Within r2SCAN, triclinic Ta7(P2O7)8 in P-1 is found to have a D_calc of 4.02 g cm⁻³, a decomposition energy ΔEd (compound minus competing phases) of 43 meV/atom and a cohesive energy of the solid of 5.89 eV per atom.

Within r2SCAN, Pd3PtAl8 in Pm-3m is found to have a D_calc of 5.910 g cm⁻³, an average nearest-neighbor distance ⟨dNN⟩ of 2.551 Å, a lattice parameter along the a axis of 5.898 Å, a mean bond length at the Pd site for 8-fold coordination of 2.555 Å and a mean bond length at the Pt site for 8-fold coordination of 2.550 Å.

hexagonal Fe3Ge2 in P-6m2 was studied in r2SCAN, where its D_calc equals 7.55 g cm⁻³.

Within r2SCAN+rVV10, Sm3Hg8 in R-3m is found to have a D_calc of 13.12 g cm⁻³, a decomposition energy ΔEd (compound minus competing phases) of 23 meV/atom and a DOS(EF) of 0.38 per eV per atom.

orthorhombic Ag2CuF4 in Cmmm was studied in r2SCAN, where its D_calc equals 5.25 g cm⁻³.

Within r2SCAN, orthorhombic KCuMoO4(OH) in Pnma is found to have a D_calc of 3.85 g cm⁻³, a decomposition energy ΔEd (compound minus competing phases) of -8 meV/atom and a cohesive energy of the solid of 4.72 eV per atom.

Within r2SCAN+rVV10, (Ta2O5)0.613(HfO2)0.319(Nb2O5)0.067 glass (remark: a learned potential made the glass) is found to have a material density of 7.55 g cm⁻³.

Within r2SCAN+rVV10, Al0.51Si0.49O1.226N0.346 glass (remark: a learned potential made the glass) is found to have a material density of 2.881 g cm⁻³, a Young modulus of 136.322 GPa, an average coordination number of the cations of 4.171, a bond length averaged over all bonds of 1.747 Å and a formation energy of -2.599 eV per atom.

Within r2SCAN+rVV10, orthorhombic GaGeF7 in Pnna is found to have a D_calc of 4.03 g cm⁻³, a decomposition energy ΔEd (compound minus competing phases) of 15 meV/atom and a cohesive energy of the solid of 4.20 eV per atom.

Ga2ZrO5 in C2/c was studied in r2SCAN, where its D_calc equals 5.14 g cm⁻³, its decomposition energy ΔEd (compound minus competing phases) equals 187 meV/atom and its cohesive energy of the solid equals 5.72 eV per atom.

Within r2SCAN+rVV10, As5Te62S33 glass (remark: a learned potential made the glass) is found to have a material density of 4.821 g cm⁻³, a Young modulus of 17.8 GPa, a mean coordination number ⟨r⟩ of 2.17, a bond length averaged over all bonds of 2.586 Å and a formation energy of 0.115 eV per atom.

Within r2SCAN+rVV10, Si0.87Ca0.13O1.503N0.245 glass (remark: a learned potential made the glass) is found to have a material density of 2.434 g cm⁻³, a Young modulus of 84.600 GPa, an average coordination number of the cations of 4.216, a bond length averaged over all bonds of 1.783 Å and a formation energy of -2.697 eV per atom.

tetragonal Ba2PtZn3Ga4 in P-4m2 was studied in r2SCAN, where its D_calc equals 7.20 g cm⁻³.

Within r2SCAN, non-crystalline Cu57Y43 (remark: a learned potential made the glass) is found to have a material density of 6.120 g cm⁻³ and a formation energy of -0.158 eV per atom.

SmZr2N3 in P-3m1 was studied in r2SCAN, where its D_calc equals 7.88 g cm⁻³, its decomposition energy ΔEd (compound minus competing phases) equals 10 meV/atom and its DOS(EF) equals 0.27 per eV per atom.

Within r2SCAN+U, rhombohedral Ga3VO6 in R-3 is found to have a D_calc of 6.04 g cm⁻³ and a decomposition energy ΔEd (compound minus competing phases) of 26 meV/atom.